{"formula": "monoclinic Ba4Ir3Ag", "sg": "Pm", "xc": "r2SCAN", "worst-axis resistivity scaling figure of merit ρ0 × λ [×10⁻¹⁶ Ω m²]": 196}
{"formula": "CaAl2O4", "sg": "P21/c", "case": "O vacancy, site 4e at 0.49 0.66 0.56, in the growth that favours it most", "xc": "r2SCAN with HSE06 band edges", "remark": "further charges may be stable", "defect formation energy at the valence band maximum (q = +2) [eV]": -6.69, "defect formation energy at the valence band maximum (q = +1) [eV]": -2.43, "defect formation energy at the valence band maximum (q = 0) [eV]": 0.95}
{"formula": "monoclinic ordered Ga0.75Al0.25N", "sg": "Cm", "xc": "r2SCAN", "electron–LO-phonon coupling constant αe": 0.515, "electron polaron binding energy [meV]": 50, "polaron-renormalized electron effective mass [mₑ]": 0.25, "Fröhlich electron-phonon coupling parameter for holes": 1.37, "E_bind of the hole polaron [meV]": 134, "polaron-renormalized hole effective mass [mₑ]": 2.3}
{"formula": "monoclinic Li2Cr2O7", "sg": "C2/c", "xc": "r2SCAN", "computed Eg^dir [eV]": 2.74}